DFT results

PET-OMat-S (machine-learned potential) run on trigonal Ba2SrFe3O9 (P-3m1) finished: unit cell volume (15 atoms) = 190.2 Å³
GGA-PBEsol run on trigonal La2AuCuGe2 (P3m1) finished: unit cell volume (Z = 1) = 132.9 Å³
GGA-PBEsol run on VCrRh10 (Cm) finished: unit cell volume = 317.7 Å³, number of formula units Z = 2
HSE06+D3(BJ) run on monoclinic Ga2Al2Te5Se (Cm) finished: unit cell volume = 528.2 Å³, number of formula units Z = 2
PET-MAD-S 1.6 (machine-learned potential) run on trigonal Cd5BeS3Se3 (P3m1) finished: conventional cell volume = 301.3 Å³, number of atoms in the cell = 12
rVV10 run on orthorhombic SnO (Cmc2_1) finished: volume of the unit cell = 300.4 Å³, number of formula units Z = 8
GGA-PBEsol run on Rb2LiMnH6 (P-3m1) finished: volume of the unit cell (Z = 1) = 144.0 Å³
r²SCAN+rVV10 run on orthorhombic Be6BPO4N4 (Pmn2_1) finished: unit cell volume = 449.3 Å³, number of formula units Z = 4
MACE-MPA-0 (machine-learned potential) run on orthorhombic Na2HgGeO4 (Pmm2) finished: cell volume (Z = 1) = 100.1 Å³, volume per atom = 12.51 Å³
BEEF-vdW run on orthorhombic La3Pt3InGa2 (Amm2) finished: conventional cell volume = 419.2 Å³, number of atoms in the cell = 18, volume per atom = 23.29 Å³
PET-MAD-S 1.6+D3(BJ) (machine-learned potential) run on tetragonal Be2SeS (P-4m2) finished: unit-cell volume (4 atoms) = 62.04 Å³
GGA-PBEsol run on tetragonal LaLuAl2O6 (P4/mmm) finished: volume of the unit cell = 102.4 Å³, number of formula units Z = 1, volume per atom = 10.24 Å³
PET-OMAD-S (machine-learned potential) run on Mg4O3F2 (C2/m) finished: unit-cell volume (18 atoms) = 187.7 Å³
r²SCAN+rVV10 run on monoclinic GeIrF8 (C2/c) finished: unit cell volume (40 atoms) = 482.0 Å³, volume per atom = 12.05 Å³
SevenNet-0 (machine-learned potential) run on rhombohedral NaOH (R3m) finished: unit cell volume (hexagonal axes, Z = 3) = 94.83 Å³, volume per atom = 10.54 Å³
r²SCAN run on Nb3PN (Cmcm) finished: cell volume V = 276.0 Å³, number of atoms in the cell = 20